DFT results

[HSE06 with spin–orbit coupling] aluminum orthoniobate (Pbcn), p-type conduction: Seebeck coefficient at 300 K (doping 1e+18 per cm³) = 631 μV/K, Seebeck coefficient at 300 K (doping 1e+19 per cm³) = 433 μV/K, Seebeck coefficient at 300 K (doping 1e+20 per cm³) = 242 μV/K, Seebeck coefficient at 300 K (doping 1e+21 per cm³) = 98 μV/K